TASK run on TiSiO4 [#65] finished: reciprocal of the direction-averaged inverse hole effective mass = 1.753 m₀
LAK run on KLi2SeCl [#107] finished: reciprocal of the direction-averaged inverse hole effective mass = 1.639 m₀
GAM run on CsNa2CuO2 [#139] (remark: doubtful) finished: reciprocal of the direction-averaged inverse hole effective mass = 2.983 m₀
r²SCAN run on HgZn4S2Te3 [#8], ε_biax = -1.5% in the (001) plane finished: reciprocal of the direction-averaged inverse hole effective mass = 0.223 m₀, E_strain = 3.312 meV per atom, ⟨σ∥⟩ (tension positive) = -1.343 GPa
TASK run on CaMg7SeSTe6 [#6] finished: reciprocal of the direction-averaged inverse hole effective mass = 1.486 m₀
r2SCAN+D3(BJ) run on C4H12F4O2Se2Sn2 [P-1] finished: reciprocal of the direction-averaged inverse hole effective mass = 2.312 m₀
rVV10 run on Si3GeS6Se2 [P1] (remark: doubtful: it relaxed to a cell whose proportions differ from the given one's by over 8%) finished: reciprocal of the direction-averaged inverse hole effective mass = 1.562 m₀, GH = 7.43 GPa, Hill Young's modulus EH = 19.58 GPa, highest phonon frequency at q = 0 for the cell used in the calculation = 556.7 cm^-1, ΔH_mix relative to Si2S3Se (Cm) and Ge2S3Se (Cm) = 2.694 meV per atom, Voigt-Reuss-Hill Poisson ratio ν_VRH = 0.317
r²SCAN run on MgZn4Se4Te [#44] finished: reciprocal of the direction-averaged inverse hole effective mass = 0.364 m₀
PBEsol run on Ca2MgSe3 [#164] finished: reciprocal of the direction-averaged inverse hole effective mass = 0.388 m₀, GH = 35.02 GPa, Hill Young's modulus EH = 86.95 GPa, C11 = 99.41 GPa, C12 = 32.55 GPa
PBEsol run on Ag2AlGaS4 [#82] finished: reciprocal of the direction-averaged inverse hole effective mass = 0.523 m₀, GH = 21.49 GPa, Hill Young's modulus EH = 58.75 GPa, C11 = 94.73 GPa, C12 = 65.71 GPa
r²SCAN run on Mg2Cu4SiGeS6Se2 [#8] finished: reciprocal of the direction-averaged inverse hole effective mass = 0.578 m₀
LDA run on K6OS2 [#164] finished: reciprocal of the direction-averaged inverse hole effective mass = 1.357 m₀, median photon energy hν for optical transitions = 5.483 eV
PBEsol run on La2Hf2O7 [P21] (remark: doubtful: two programs disagree under PBEsol) finished: reciprocal of the direction-averaged inverse hole effective mass = 3.319 m₀
r²SCAN run on NaBiSn2O6 [C2/m] finished: reciprocal of the direction-averaged inverse hole effective mass = 2.811 m₀
rVV10 run on C7H8Se [P21] finished: reciprocal of the direction-averaged inverse hole effective mass = 2.963 m₀
rev-vdW-DF2 run on PtSe2I6 [#2] (remark: doubtful: the gap is so narrow that the bands may be inverted) finished: reciprocal of the direction-averaged inverse hole effective mass = 0.520 m₀